DFT results

r2SCAN with HSE06 band edges predicts that $\mathrm{Vac_{Si}}$ in La$_4$Si$_2$O$_7$Se$_3$ (space group I4$_1$/amd) (remark: further charges may be stable) has a (4-/2-) charge transition level above the VBM of 1.23 eV and a (4-/2-) charge transition level below the CBM of 2.10 eV.
r2SCAN+rVV10 gives C$_{10}$H$_{16}$CoN$_2$O$_4$S$_4$ (space group P2$_1$/c) a hole effective mass along the b axis of 5.0 mₑ and an effective hole mass along a direction tilted 9° from the c axis of 22 mₑ.
r²SCAN gives Lu$_2$O$_3$ (space group R$\bar{3}$c) (temperature: 600 K) a κ$_L$ of 7.0 W/(m·K), an isotopically pure lattice thermal conductivity of 7.0 W/(m·K), a lattice thermal conductivity κ$_L$ for 100 nm grains of 4.2 W/(m·K), a phonon thermal diffusivity D$_{ph}$ of 2.4 mm²/s, an isochoric heat capacity per unit volume of 2.88 MJ/(m³ K) and a heat-capacity-weighted anharmonic linewidth-to-frequency ratio in percent of 3.9.
r2SCAN shifted to the HSE06 gap gives Y$_2$OSe$_2$ (space group Pnma) a real part of the refractive index for E ∥ a at 589 nm of 2.46, a RI at 589 nm (along b) of 2.67 and a c-axis refractive index at 589 nm of 2.68.
r²SCAN predicts that Ta$_4$PtC$_2$ (space group Cmcm) has an ε$_2$ at 0.5 eV excluding the intraband (Drude) term of 79, an ε$_2$ at 0.75 eV excluding the intraband (Drude) term of 62, an ε$_2$ at 1 eV excluding the intraband (Drude) term of 47, an ε$_2$ at 1.25 eV excluding the intraband (Drude) term of 38, an ε$_2$ at 1.5 eV excluding the intraband (Drude) term of 29 and an ε$_2$ at 2 eV excluding the intraband (Drude) term of 21.
r²SCAN predicts that Zr$_2$Pd$_3$Cu$_4$ (space group C2/m) has a Zr–Pd nearest-neighbor distance of 2.68 angstrom, a Pd–Cu nearest-neighbor distance of 2.70 angstrom and a NN Cu–Cu separation of 2.72 angstrom.
LDA predicts that Li$_7$TaO$_6$ (space group R3) (remark: doubtful: the differences between the cells may be largely numerical noise or rounding) has a directional harmonic mean hole mass ⟨1/m$_h$*⟩⁻¹ of 1.166 mₑ.
r²SCAN gives Mg$_3$PdPt$_2$In$_3$ (space group P$\bar{6}$2m) a Pd–In nearest-neighbor distance of 2.72 angstrom, a Pt–In nearest-neighbor distance of 2.75 angstrom and a Mg–Pt nearest-neighbor distance of 2.89 angstrom.
a learned potential gives non-crystalline Si-Al-Ta-O (cation ratio Si:Al:Ta = 59:21:20) a mass per unit volume of 3.279 g/cm3, a total atomic number density of 65.499 atoms/nm³ and a coordination number averaged over all cations of 4.225.
r²SCAN predicts that Na2Ca2(CO3)3 (space group Amm2) (remark: signs depend on the cell's orientation) has a r33 Pockels coefficient of 2.98 pm/V, a r13 Pockels coefficient of -1.16 pm/V, a r51 Pockels coefficient of -1.10 pm/V, a r42 Pockels coefficient of -0.22 pm/V and a r23 Pockels coefficient of -0.17 pm/V.
WC gives NbVPd$_8$ (space group Cmmm) a DOS within ~0.2 eV of E$_F$ of 1.061 states/eV per atom.
r2SCAN+rVV10 gives Er(OH)$_2$Cl (space group P2$_1$/m) a F$_{vib}$ including zero-point energy at 50 K of 139 meV atom⁻¹, a F$_{vib}$ including zero-point energy at 100 K of 137 meV atom⁻¹, a F$_{vib}$ including zero-point energy at 200 K of 128 meV atom⁻¹, a F$_{vib}$ including zero-point energy at 298 K of 113 meV atom⁻¹, a F$_{vib}$ including zero-point energy at 600 K of 35 meV atom⁻¹ and a F$_{vib}$ including zero-point energy at 1000 K of -117 meV atom⁻¹.
r2SCAN+rVV10 gives non-crystalline Ta-Ti-O (cation ratio Ta:Ti = 52:48) (remark: a learned potential made the glass) a Born effective charge averaged over O atoms of -2.57 e, a Born effective charge averaged over Ta atoms of 6.42 e and a Born effective charge averaged over Ti atoms of 5.23 e.
r2SCAN with spin–orbit coupling gives Cs$_3$Mn$_3$V$_4$O$_{16}$ (space group P$\bar{1}$) a magnetocrystalline anisotropy constant of 0.30 MJ/m³, a magnetic anisotropy energy (MAE) of 0.27 meV per magnetic atom, an anisotropy field of 2.4 T, a hardness parameter κ of 1.92, a theoretical (BH)_max of 20 kJ/m³ and a μ₀M_spin of 0.32 T.
r²SCAN gives a (001)-oriented surface of Mg$_5$CrRh$_6$ (space group Immm) (terminated by Mg$_2$Rh$_2$ over MgCrRh$_2$) a magnetization integrated within the sphere around each topmost Cr atom of 2.45 μB.
r²SCAN gives Y6GaSe5 (space group C2/m) an incompressibility of 75 GPa.
r2SCAN+rVV10 predicts that RbK2AlAs2 (space group Ibam) has a rubidium electric field gradient (V$_{zz}$) of -10.8 ×10²¹ V/m², an EFG asymmetry (Rb) of 0.02, a magnitude of the Rb quadrupole coupling constant of 34.8 MHz, a highest-frequency Rb NQR line of 17.4 MHz, a potassium electric field gradient (V$_{zz}$) of -3.05 ×10²¹ V/m² and an EFG asymmetry (K) of 0.65.
r²SCAN predicts that LaAgAl6 (space group P4/mmm) has a volume-specific absorption cross-section σ$_{abs}$/V of a small sphere in H₂O (400–700 nm) of 9.9 μm²/μm³ and a volume-specific absorption cross-section σ$_{abs}$/V of a small sphere in H₂O (700–1350 nm) of 4.7 μm²/μm³.
r2SCAN shifted to the HSE06 gap predicts that Na$_2$MgGaF$_7$ (space group Imma) has a real part of the refractive index for E ∥ a at 589 nm of 1.38, a RI at 589 nm (along b) of 1.38 and a c-axis refractive index at 589 nm of 1.37.
r2SCAN+U predicts that FeGaRuO$_6$ (space group P$\bar{3}$1c) has an incompressibility of 192 GPa.
r2SCAN with HSE06 band edges predicts that TiRu in contact with GaAs (001) (remark: this method failed its lab check) has an electron injection barrier of 0.51 eV and a hole injection barrier of 0.71 eV.
r2SCAN+rVV10 predicts that TbAgTe$_2$ (space group P$\bar{4}$2$_1$m) has a per-axis rms displacement of Ag atoms from equilibrium at 0 K of 0.053 angstrom, a per-axis rms displacement of Tb atoms from equilibrium at 0 K of 0.038 angstrom and a per-axis rms displacement of Te atoms from equilibrium at 0 K of 0.040 angstrom.
r2SCAN+U+rVV10 predicts that Cs$_2$TlMnBr$_6$ (space group Fm$\bar{3}$m) has a calculated band-gap energy of 0.00 eV.
PBEsol on HSE06 bands predicts that conduction-band electrons in 2H delafossite AgAlO$_2$ has a μ$_{drift}$ (∥ a, 300 K) of 70 cm²/Vs and a drift mobility μ$_c$ along c at T = 300 K of 210 cm²/Vs.